DFT results

Q: What does r²SCAN give for CuHgBeSe3 (Imm2)?
A: The cell volume is 261.2 Å³, the number of formula units Z is 2 and the volume per atom is 21.77 Å³.

Q: What does GGA-PBE give for Mg3ZrSn2O9 (P-3m1)?
A: The cell volume (Z = 1) is 207.4 Å³ and the volume per atom is 13.83 Å³.

Q: What does GGA-PBE give for SbBP2 (P-4m2)?
A: The unit cell volume is 73.05 Å³ and the number of atoms in the cell is 4.

Q: What does GGA-PBE give for FeTbSi2 (Cmcm)?
A: The unit-cell volume is 264.3 Å³, the number of atoms in the cell is 16 and the volume per atom is 16.52 Å³.

Q: What does MACE-MPA-0 (machine-learned potential) give for Al3PAsSb (Imm2)?
A: The unit cell volume (Z = 2) is 290.7 Å³.

Q: What does HSE give for Sc5GeSeS4 (C2/m)?
A: The unit cell volume (22 atoms) is 443.7 Å³.

Q: What does GGA-PBEsol give for FeB (I41/amd)?
A: The cell volume V is 124.6 Å³ and the number of formula units Z is 8.

Task: estimate the GGA-PBE result for cubic PbBaO3.
Answer: cell volume V 81.91 Å³ and number of atoms in the cell 5

Q: What does EAM (force field) give for PdFe (C2/m)?
A: The cell volume V (8 atoms) is 106.1 Å³.

Task: estimate the PET-OMAD-S (machine-learned potential) result for WZr2Si2 (P4/mbm).
Answer: volume of the unit cell 166.6 Å³, number of formula units Z 2 and volume per atom 16.66 Å³

Q: What does r²SCAN give for Sn4Fe3 (C2/m)?
A: The volume of the unit cell (14 atoms) is 266.6 Å³ and the volume per atom is 19.05 Å³.

Task: estimate the GGA-PBEsol result for In6P5As (Cm).
Answer: unit-cell volume (24 atoms) 617.0 Å³

Q: What does r2SCAN+rVV10 give for HfBa2P2S (P-3m1)?
A: The volume of the conventional unit cell is 160.5 Å³ and the number of atoms in the cell is 6.

Q: What does GGA-PBEsol give for NbBiSr2O6 (I4/m)?
A: The cell volume (20 atoms) is 291.5 Å³.

Q: What does GGA-PBEsol give for ordered In0.5Al0.5Sb (P3m1)?
A: The unit cell volume (4 atoms) is 126.7 Å³.

Task: estimate the r2SCAN+rVV10 result for CuBaSiTe3 (Pc).
Answer: volume of the conventional unit cell 744.0 Å³ and number of formula units Z 4

Q: What does r²SCAN give for ordered RbNa0.5Li0.5Se (P-4m2)?
A: The unit cell volume (6 atoms) is 173.9 Å³ and the volume per atom is 28.99 Å³.

Q: What does r²SCAN give for SrB3O5Cl (P-42_1m)?
A: The conventional cell volume is 261.0 Å³ and the number of formula units Z is 2.

Q: What does r²SCAN give for Ga3Al2N3As2 (C2)?
A: The unit cell volume is 294.2 Å³ and the number of formula units Z is 2.

Q: What does GGA-PBEsol give for SnPbTe2 (P4/mmm)?
A: The unit cell volume is 128.9 Å³ and the number of formula units Z is 1.

Task: estimate the GGA-PBEsol result for V2Ga2O7 (C2/m).
Answer: unit cell volume 253.9 Å³, number of formula units Z 2 and volume per atom 11.54 Å³

Q: What does PET-OMat-S (machine-learned potential) give for Al3Au2IrHf3 (P-62m)?
A: The volume of the conventional unit cell is 162.1 Å³ and the number of formula units Z is 1.

Q: What does GFN1-xTB (tight binding) give for zinc blende GaP (F-43m)?
A: The unit cell volume is 180.3 Å³ and the number of atoms in the cell is 8.

Task: estimate the PET-MAD-S 1.6 (machine-learned potential) result for CaSbO2Cl (P2_1/m).
Answer: unit cell volume (Z = 2) 191.7 Å³